WRu5 intermetallic (space group No. 189) | r2SCAN meta-GGA | E_hull 20 meV/atom | E_coh 6.60 eV/atom | N(E_F) 0.73 per eV per atom | band value of the electronic specific heat coefficient 10.38 mJ/(mol K²) | mass per unit volume 13.75 g/cm^3 | formation energy E_f calculated with spin–orbit coupling (SOC) -0.025 eV/atom
LaIr2O6 (space group P-31m) | r2SCAN meta-GGA | vibrational entropy at 50 K 19.8 J/(mol K) | vibrational entropy at 100 K 56.7 J/(mol K) | vibrational entropy at 200 K 129.6 J/(mol K) | vibrational entropy at 298 K 192.6 J/(mol K) | vibrational entropy at 600 K 328.5 J/(mol K) | vibrational entropy at 1000 K 438.3 J/(mol K)
half-Heusler LiMgAs | a learned potential, harmonic, on a structure that the potential relaxed and DFT didn't | ω_upper/ω_lower of the lowest phonon gap (MLIP, 1 if none) 1.15 | zero-point vibrational energy (ZPVE) from a machine-learning interatomic potential 43.7 meV/atom | harmonic lattice entropy at 298 K from ML force field phonons 77.1 J/(mol K)
ScRhPt2 (space group P4/mmm) | PBEsol+DMFT | electronic specific heat coefficient 8.152 mJ/(mol K²)
CaLaAgF6 (space group P3) | r2SCAN meta-GGA | heat capacity C_v at 50 K 43.2 J/(mol K) | heat capacity C_v at 100 K 109.8 J/(mol K) | heat capacity C_v at 200 K 179.1 J/(mol K) | heat capacity C_v at 298 K 201.6 J/(mol K) | heat capacity C_v at 600 K 218.7 J/(mol K) | heat capacity C_v at 1000 K 222.3 J/(mol K)
GeV2S5 (space group No. 115) | PET-OMat, harmonic, at constant volume, on a structure that the potential relaxed and DFT didn't | harmonic heat capacity at 298 K by a learned potential 176.0 J/(mol K)
Sc3Ni8Zn (space group R3m) | r2SCAN meta-GGA | E_hull 0.0 meV/atom | E_coh 4.67 eV/atom | N(E_F) 0.64 per eV per atom | band value of the electronic specific heat coefficient 18.2 mJ/(mol K²) | mass per unit volume 7.16 g/cm^3
La2MgRh2 intermetallic (space group No. 127) | r2SCAN meta-GGA | E_hull 69 meV/atom | E_coh 4.72 eV/atom | N(E_F) 0.29 per eV per atom | band value of the electronic specific heat coefficient 3.40 mJ/(mol K²) | mass per unit volume 7.16 g/cm^3
Ni2N (space group Pbcn) | PBEsol+DMFT | electronic specific heat coefficient 8.832 mJ/(mol K²)
BaCa2Pd (space group Cmcm) | r2SCAN meta-GGA | E_hull 39 meV/atom | E_coh 2.95 eV/atom | N(E_F) 0.49 per eV per atom | band value of the electronic specific heat coefficient 4.64 mJ/(mol K²) | mass per unit volume 3.71 g/cm^3
CaCo6Ga12 intermetallic (space group No. 166) | r2SCAN meta-GGA | E_hull 122 meV/atom | E_coh 3.54 eV/atom | N(E_F) 0.50 per eV per atom | band value of the electronic specific heat coefficient 22.2 mJ/(mol K²) | mass per unit volume 7.16 g/cm^3
MgZn8 (space group I4/mmm) | r2SCAN meta-GGA | E_hull 65 meV/atom | E_coh 1.49 eV/atom | N(E_F) 0.28 per eV per atom | band value of the electronic specific heat coefficient 5.94 mJ/(mol K²) | mass per unit volume 6.80 g/cm^3
BiCoSeO6 (space group No. 163) | r2SCAN+U | heat capacity C_v at 50 K 26.1 J/(mol K) | heat capacity C_v at 100 K 59.4 J/(mol K) | heat capacity C_v at 200 K 121.5 J/(mol K) | heat capacity C_v at 298 K 161.1 J/(mol K) | heat capacity C_v at 600 K 204.3 J/(mol K) | heat capacity C_v at 1000 K 216.9 J/(mol K)
Cu4Au4Ga (space group I4/mmm) | r2SCAN meta-GGA | E_hull 59 meV/atom | E_coh 3.60 eV/atom | N(E_F) 0.30 per eV per atom | band value of the electronic specific heat coefficient 6.30 mJ/(mol K²) | mass per unit volume 13.93 g/cm^3 | formation energy E_f calculated with spin–orbit coupling (SOC) -0.039 eV/atom
ordered CaTe0.2Se0.8 (space group No. 87) | r2SCAN+rVV10 | vibrational entropy at 50 K 7.0 J/(mol K) | vibrational entropy at 100 K 24.8 J/(mol K) | vibrational entropy at 200 K 53.0 J/(mol K) | vibrational entropy at 298 K 71.4 J/(mol K) | vibrational entropy at 600 K 105.6 J/(mol K) | vibrational entropy at 1000 K 130.8 J/(mol K)
NiRh6Ga5 intermetallic (space group No. 71) | r2SCAN meta-GGA | E_hull 0.0 meV/atom | E_coh 4.94 eV/atom | N(E_F) 0.26 per eV per atom | band value of the electronic specific heat coefficient 7.3 mJ/(mol K²) | mass per unit volume 10.64 g/cm^3
magnesium titanium nitride (Mg4TiN4) (space group No. 2) | r2SCAN, harmonic, at constant volume | r2SCAN harmonic phonon heat capacity at 298 K 163.8 J/(mol K)
amorphous C:H (57 at.% C and 43 at.% H, 1.752 g/cm3) | r2SCAN+rVV10 (remark: a learned potential made the glass) | vibrational entropy at 300 K 0.684 k_B per atom | zero-point energy per atom 228 meV/atom
ordered Ta0.5Nb0.5C (space group No. 141) | PBEsol+DMFT | electronic specific heat coefficient 1.646 mJ/(mol K²)
CrRhGa2 intermetallic (space group No. 225) | r2SCAN meta-GGA | E_hull 37 meV/atom | E_coh 4.06 eV/atom | N(E_F) 0.47 per eV per atom | band value of the electronic specific heat coefficient 4.44 mJ/(mol K²) | mass per unit volume 8.76 g/cm^3
hafnium zirconium chromium carbide (HfZr2CrC4) (space group No. 12) | PBEsol+DMFT | electronic specific heat coefficient 42.896 mJ/(mol K²)
LaAl4 intermetallic (space group No. 139) | r2SCAN meta-GGA | E_hull 5 meV/atom | E_coh 4.04 eV/atom | N(E_F) 0.50 per eV per atom | band value of the electronic specific heat coefficient 5.90 mJ/(mol K²) | mass per unit volume 3.86 g/cm^3; vs measured: density 4.08 g/cm³ (tetragonal, X-ray density)
BaSr7CoFe7O24 (space group No. 160) | r2SCAN+U | E_hull 23 meV/atom | N(E_F) 0.12 per eV per atom | band value of the electronic specific heat coefficient 11.6 mJ/(mol K²) | mass per unit volume 5.72 g/cm^3
disodium dimolybdate (Na2Mo2O7) (space group No. 64) | r2SCAN meta-GGA | vibrational entropy at 50 K 20 J/(mol K) | vibrational entropy at 100 K 69 J/(mol K) | vibrational entropy at 200 K 168 J/(mol K) | vibrational entropy at 298 K 244 J/(mol K) | vibrational entropy at 600 K 407 J/(mol K) | vibrational entropy at 1000 K 539 J/(mol K); vs measured: standard entropy 250.6 J/(mol K) (298 K)